DFT results

At the r2SCAN+rVV10 level, Hg24Cd7MoSe32 [Cm] shows a total spin moment per formula unit of 0.00 μB.
At the DFT-PBE level, Rh2CoCu3Ni2 [Fmm2] (remark: another spin order may be lower) shows a net magnetic moment of 3.77 μB/formula unit.
At the DFT-r2SCAN level, TiVFe4 [F-43m] shows a total spin moment of 5.6 μB per formula unit.
According to r2SCAN+rVV10, SiSe [Pnma] has a total magnetic moment of 0.00 μB/formula unit.
At the vdW-DF-cx level, Co2MnSn [Fm-3m] shows a net magnetic moment of 5.03 μB per formula unit.
According to DFT-r2SCAN, Mn₇O₈(AsO₄) [F4̄3m, #216] has a net magnetic moment of 30.0 μB/formula unit.
According to r2SCAN+U, Mn₃OF₅ [P1̄, #2] has a net moment per formula unit of 14.00 μB.
At the DFT-r2SCAN level, Ag6NiF12 [R-3] shows a total spin moment of 2.00 μB/formula unit.
According to r2SCAN+rVV10, ZrMoI₇ [Cm, #8] has a magnetic moment of 2.00 μB/formula unit.
At the DFT-r2SCAN level, Ba₁₂SrAu₇ [R3̄, #148] shows a net magnetic moment of 0.00 μB per formula unit.
According to r2SCAN+rVV10, NbNiAs [Pnma, #62] has a net moment per formula unit of 0.00 μB.
According to DFT-r2SCAN, CoFe [C2/m, #12] has a net moment per formula unit of 4.68 μB.
According to optB86b-vdW, EuCdGeSe₄ [Ama2, #40] (remark: in its own antiferromagnetic order) has a total magnetic moment of 0.00 μB/formula unit.
At the DFT-PBE level, CuAlCr2S6 [R3] (remark: another spin order may be lower) shows a magnetic moment of 4.07 μB per formula unit.
According to r2SCAN+rVV10, ScBePS [P3m1, #156] has a magnetic moment of 0.00 μB/formula unit.
At the DFT-HSE06 level, SrYFe₂O₅ [P4/mmm, #123] (remark: other calculations of this phase find no net moment) shows a total spin moment per formula unit of 9.0 μB.
At the r2SCAN+U level, Y2VO4(PO4) [I-4m2] shows a magnetic moment per formula unit of 0.00 μB.
At the SCAN level, Cu₂CoGa [Fm3̄m, #225] (remark: another spin order may be lower) shows a net magnetic moment of 1.49 μB per formula unit.
At the r2SCAN+rVV10 level, CuAu-I-type MnPt (remark: in its own antiferromagnetic order) shows a total spin moment of 0.00 μB/formula unit.
According to r2SCAN+rVV10, IrIn31Sb32 [Cm] has a net moment per formula unit of 0.00 μB.
According to DFT-r2SCAN, V2F7 [Pbcn] (remark: the magnetic order is undecided) has a net moment of 3.00 μB/formula unit.
According to r2SCANh, Sc3AlO6 [R3] has a total spin moment of 0.00 μB per formula unit.
At the vdW-DF level, La2CoTiO6 [P4/mmm] (remark: doubtful; another spin order may be lower) shows a net magnetic moment of 0.69 μB/formula unit.
At the PBEsol+SOC level, PuIr3B2 [P6/mmm] (remark: other calculations of this phase find no net moment) shows a net moment of 4.80 μB/formula unit.
According to r2SCAN+rVV10, Cu₂GeSeS₂ [Cc, #9] has a total magnetic moment of 0.00 μB/formula unit.
According to r2SCAN+rVV10, Cs₂ZnSnO₄ [I4̄, #82] has a total spin moment of 0.00 μB per formula unit.
According to r2SCAN+U, CsRb2CrO4 [I-42m] has a magnetic moment per formula unit of 1.00 μB.
According to r2SCAN+rVV10, Ag₂In₂SeS₃ [C2, #5] has a total spin moment of 0.00 μB per formula unit.
According to DFT-r2SCAN, K₄Bi₂O₅ [P1̄, #2] has a net magnetic moment of 0.00 μB/formula unit.
At the r2SCAN+rVV10 level, (NO₂)TaF₆ [Cmmm, #65] shows a net magnetic moment of 0.00 μB per formula unit.
According to DFT-r2SCAN, LuOs₂BeC [Cmcm, #63] has a magnetic moment of 0.00 μB per formula unit.
According to PBE0, NaTlFe₂S₄ [C2, #5] has a net magnetic moment of 0.00 μB per formula unit.